AlPNAs (P-6m2, No. 187) | vdW-DF-cx | volume of the unit cell (4 atoms) 67.03 Å³
Tl4ThSe4 (C2/m) | HSE06+D3 | volume of the unit cell 534.6 Å³ | number of atoms in the cell 18